Simulation summary

triclinic AlF12O6RhScTa3 in P-1
functional: r²SCAN+rVV10
unit-cell volume (24 atoms): 364.8 Å³
volume per atom: 15.20 Å³

rock-salt CaO in Fm-3m
functional: rigid-ion Morse (force field)
unit-cell volume (8 atoms): 108.9 Å³

triclinic AlCdGaSSe3 in P1
functional: r²SCAN+rVV10
unit-cell volume (Z = 1): 173.3 Å³

BaZnF4 in Cmc21
functional: DFT-PBEsol
conventional cell volume: 354.0 Å³
number of formula units Z: 4
volume per atom: 14.75 Å³

rhombohedral AlInO3 in R3c
functional: SCAN
cell volume V (hexagonal axes, Z = 6): 304.0 Å³

rhombohedral HfMgN2 in R-3m
functional: MS1
unit-cell volume (hexagonal axes, Z = 3): 133.5 Å³

LiHgPb2 in P4/mmm
functional: DFT (r2SCAN)
conventional cell volume (4 atoms): 101.4 Å³
volume per atom: 25.35 Å³

cubic In in Fm-3m
functional: DFT (LDA)
unit cell volume: 98.27 Å³
number of atoms in the cell: 4

tetragonal GeO8Ti3 in P-4m2
functional: GFN1-xTB (tight binding)
remark: doubtful: it relaxed to a cell whose proportions differ from the given one's by over 8%
volume of the unit cell: 122.1 Å³
number of formula units Z: 1
volume per atom: 10.18 Å³

hexagonal At3CaNa in P63/mmc
functional: DFT-PBEsol
unit cell volume (Z = 2): 455.9 Å³

monoclinic NbSi6TaW in P2
functional: hybrid DFT (HSE06)
volume of the unit cell: 126.2 Å³
number of atoms in the cell: 9

rhombohedral Al3As3In4P4 in R3m
functional: DFT-PBEsol
unit cell volume (hexagonal axes, 42 atoms): 1019 Å³

ZnGaSiN3 in Cc
functional: DFT (LDA)
volume of the unit cell: 251.6 Å³
number of atoms in the cell: 24
volume per atom: 10.48 Å³

triclinic BaI4O12Pd in P1
functional: optB88-vdW
volume of the conventional unit cell: 294.8 Å³
number of atoms in the cell: 18

stibnite Sb2S3 in Pnma
functional: r²SCAN+rVV10
unit cell volume: 494.6 Å³
number of formula units Z: 4

ZnSnSb2 in I-42d
functional: vdW-DF-C09
unit cell volume: 511.8 Å³
number of atoms in the cell: 16